## Sb2Ga3As5 (#44)
hybrid DFT (HSE06) results
volume of the unit cell: 558.4 Å³
number of atoms in the cell: 20

## Na2Nb4O11 (#1)
r²SCANh results
conventional cell volume (17 atoms): 205.5 Å³

## Hf2TlC MAX phase
PET-OMAD-S (machine-learned potential) results
conventional cell volume (8 atoms): 139.2 Å³

## Zr2NbSnS6Te2 (#8)
rev-vdW-DF2 results
conventional cell volume (Z = 2): 583.2 Å³
volume per atom: 24.30 Å³

## BaAu2SiSe4 (#23)
MACE-MPA-0 (machine-learned potential) results
volume of the unit cell: 464.2 Å³
number of atoms in the cell: 16

## β-Ge3N4 (P63/m)
SevenNet-0 (machine-learned potential) results
unit-cell volume (Z = 2): 178.1 Å³

## NaCuGa2O4 (#187)
DFT-PBEsol results
volume of the conventional unit cell (Z = 1): 93.08 Å³

## Sc4Te5S (#2)
PET-OMAD-S (machine-learned potential) results
conventional cell volume: 267.4 Å³
number of formula units Z: 1

## ordered Sn0.25Si0.75O2 (#25)
DFT-PBE results
cell volume V: 220.0 Å³
number of atoms in the cell: 24

## NbRhCu4 (#216)
r²SCAN+rVV10 results
volume of the unit cell (Z = 4): 300.7 Å³

## ZnInIO6 (#149)
r²SCAN+rVV10 results
conventional cell volume: 103.7 Å³
number of formula units Z: 1

## Sc2Rh6B (#225)
HISS results
cell volume: 496.0 Å³
number of atoms in the cell: 36
volume per atom: 13.78 Å³

## LiCH3Se3 (#33)
r²SCAN+D4 results
cell volume (Z = 4): 678.7 Å³
volume per atom: 21.21 Å³

## W2Mo2S5Se3 (#8)
PET-MAD-S 1.6+D3(BJ) (machine-learned potential) results
unit cell volume: 456.8 Å³
number of formula units Z: 2
volume per atom: 19.04 Å³

## Ca2Ru2Al2B (#139)
DFT (r2SCAN) results
unit cell volume: 272.2 Å³
number of atoms in the cell: 14

## damiaoite (PtIn2)
DFT (r2SCAN) results
unit cell volume: 262.9 Å³
number of atoms in the cell: 12
volume per atom: 21.91 Å³